First-principles data

- amorphous Si59C41 at 2.500 g/cm³: r²SCAN+rVV10 (remark: a learned potential made the glass) hydrostatic pressure -8.4 GPa